Computed values

At the WC level, Co7 Ti1 (#225) shows a net magnetic moment of 8.93 μB/formula unit.
According to r2SCAN, O6 Pb3 W1 (#14) has a magnetic moment of 0.00 μB per formula unit.
According to r2SCAN, Sc3 Y1 (#44) has a net moment m per formula unit of 2.7 Bohr magnetons.
At the r2SCAN level, Ba6IrPt2Au (R3) shows a magnetic moment of 0.41 μB/formula unit.
At the r2SCAN+rVV10 level, Cr1 Rb2 Se2 (#71) shows a net magnetic moment of 0.00 μB/formula unit.
According to rSCAN, CsCl-type CoSi has a magnetic moment of 0.89 μB/formula unit.
At the r2SCAN level, Co1 S2 Zn1 (#26) shows a total magnetic moment of 0.00 μB/formula unit.
At the HSE06 level, TiCu7 (Fm-3m) shows a net magnetic moment of 2.02 μB/formula unit.
At the r2SCAN level, B3 Lu1 (#65) shows a total spin moment of 0.00 μB per formula unit.
At the r2SCAN level, K1 Sb1 (#14) shows a net magnetic moment of 0.00 μB per formula unit.
At the PBEsol level, Ba2 Cr1 Nb1 O6 (#225) (remark: not the ground state) shows a total magnetic moment of 3.0 μB/formula unit.
According to LDA, Co1 Cu1 Ni1 (#44) (remark: another spin order may be lower) has a magnetic moment per formula unit of 2.18 μB.
At the r2SCAN+rVV10 level, As1 La1 Mg2 S5 (#2) shows a net moment per formula unit of 0.00 μB.
According to PBEsol, MnBPb (P21/m) (remark: another spin order may be lower) has a net moment per formula unit of 2.22 μB.
According to HSE06, Mn1 O6 Sr2 W1 (#87) (remark: not the ground state) has a magnetic moment of 5.0 μB per formula unit.
At the r2SCAN+rVV10 level, Ca1 Ge1 Mg1 O4 (#62) shows a magnetic moment of 0.00 μB per formula unit.
At the PBEsol level, MnNiZn2Te4 (Pmm2) (remark: doubtful: the k-mesh, or the interpolation on it, may be too coarse; another spin order may be lower) shows a net moment m per formula unit of 3.32 Bohr magnetons.
At the PBE level, Zr8FeCo3 (C222) shows a magnetic moment of 0.00 μB/formula unit.
According to OFR2, N1 Pb1 Ti2 (#194) has a magnetic moment of 0.00 μB per formula unit.
According to r2SCAN, Ac1 Ga1 Ge1 (#164) has a total magnetic moment of 0.00 μB/formula unit.
According to HSE06, CdSiP2 chalcopyrite has a net moment of 0.00 μB/formula unit.
At the r2SCAN+rVV10 level, As1 F5 (#87) shows a magnetic moment of 0.00 μB/formula unit.
At the r2SCAN level, monoclinic BaIrO3 (#12) (remark: the magnetic order is undecided) shows a total magnetic moment of 0.00 μB per formula unit.
At the HSE06 level, MgMoO4 (I41/a) shows a total spin moment of 0.00 μB per formula unit.